First-principles data

Q: What does DFT (LDA) give for 2H-ZnS ((0001) plane strained biaxially by +1.5%)?
A: The E_strain is 4.050 meV per atom and the average in-plane normal stress (+ tensile, − compressive) is 2.455 GPa.